B₄CO₄ (I-4, tetragonal) by PBEsol -> optical anisotropy Δn (n_e − n_o) 0.011
VCu2 (Cmcm) by r²SCAN -> frequency of the lowest Γ-point optical mode (negative values denote imaginary frequencies) 75.40 cm^-1
Ca-Li-Lu-In compound CaLiLuIn (F-43m, cubic) by BEEF-vdW -> formation energy from the elements -0.2 eV per atom
AsCl3 (R-3) by GLLB-SC -> computed E_g^dir 6.127 eV